Cr₃C₂ (space group Pnma, no. 62) | HSE06+D3 (remark: in its own antiferromagnetic order) | magnetic moment: 0.00 μB per formula unit
CeCaI₄ (space group P2/m, no. 10) | r²SCAN+rVV10 | magnetic moment: 0.00 μB per formula unit
PtCeSb (space group P6₃mc, no. 186) | DFT (PBE) | magnetic moment: 1.00 μB per formula unit
D019 SnFe₃ | r²SCAN+rVV10 | magnetic moment: 7.93 μB per formula unit
cementite-type Co₃C | r2SCAN meta-GGA | magnetic moment: 3.89 μB per formula unit
YNiGa4 (space group Cmcm) | r2SCAN meta-GGA | magnetic moment: 0.00 μB per formula unit
Co₆FeHf₂ (space group C2/m, no. 12) | mBEEF (remark: another spin order may be lower) | magnetic moment: 10.25 μB per formula unit
ThCs₂O₃ (space group C2/m, no. 12) | r2SCAN meta-GGA | magnetic moment: 0.00 μB per formula unit
SrMn3(CO3)4 (space group R32) | r²SCAN+U | magnetic moment: 0.00 μB per formula unit
AlAgLi₂P₂ (space group P4̄m2, no. 115) | r2SCAN meta-GGA | magnetic moment: 0.00 μB per formula unit
Cr₄CdCoO₈ (space group F4̄3m, no. 216) | mBJ (remark: not the ground state) | magnetic moment: 15.00 μB per formula unit
MoTaTi₄ (space group C2/m, no. 12) | r2SCAN meta-GGA | magnetic moment: 0.00 μB per formula unit
Si₁₁As₄ (space group P3̄m1, no. 164) | r2SCAN meta-GGA | magnetic moment: 0.00 μB per formula unit
La2Os2I (space group P63/mmc) | DFT (PBE) | magnetic moment: 0.00 μB per formula unit
CaMg30CrO32 (space group P4/mmm) | r²SCAN+U | magnetic moment: 4.00 μB per formula unit
AlRh₂Ni₂NaKSi₃ (space group P4mm, no. 99) | r2SCAN meta-GGA | magnetic moment: 0.00 μB per formula unit
Rh₂LiP₂ (space group P4̄m2, no. 115) | r2SCAN meta-GGA | magnetic moment: 0.00 μB per formula unit
Eu₄ClF₇ (space group P4̄3m, no. 215) | DFT (PBE) (remark: another spin order may be lower) | magnetic moment: 28.00 μB per formula unit
Sn₆SiO₈ (space group F4̄3m, no. 216) | HSE06 hybrid DFT | magnetic moment: 0.00 μB per formula unit
PtScGe (space group F4̄3m, no. 216) | r2SCAN meta-GGA | magnetic moment: 0.00 μB per formula unit
CrAuF₃ (space group P1̄, no. 2) | r²SCAN+U (remark: the magnetic order is undecided) | magnetic moment: 0.03 μB per formula unit
Cu₂Pt₃Nd (space group P6/mmm, no. 191) | r2SCAN meta-GGA (remark: 4f moments left out) | magnetic moment: 0.00 μB per formula unit
Pd₂NiO₃ (space group Cccm, no. 66) | r²SCAN+U | magnetic moment: 0.00 μB per formula unit
Ga₃La₁₀Te₃ (space group P6̄2m, no. 189) | r2SCAN meta-GGA | magnetic moment: 3.39 μB per formula unit
GeBrF (space group Pna2₁, no. 33) | r²SCAN+rVV10 | magnetic moment: 0.00 μB per formula unit
La2BeO4 (space group P-6m2) | r²SCAN+rVV10 | magnetic moment: 0.00 μB per formula unit
Ag₃Pt (space group Pm3̄m, no. 221) | r2SCAN meta-GGA | magnetic moment: 0.00 μB per formula unit
Tc₂CoSrO₆ (space group R3, no. 146) | r²SCAN+U | magnetic moment: 3.0 μB per formula unit
Sr2Co2O5 (space group P4/mmm) | PBEsol+U+SOC (remark: other calculations of this phase find no net moment) | magnetic moment: 6.66 μB per formula unit
Ni5GeAs (space group P4/mmm) | r2SCAN meta-GGA | magnetic moment: 0.00 μB per formula unit
MoSCl (space group F4̄3m, no. 216) | DFT (PBE) | magnetic moment: 0.00 μB per formula unit
TiCaGeO₅ (space group C2/c, no. 15) | r2SCAN meta-GGA | magnetic moment: 0.00 μB per formula unit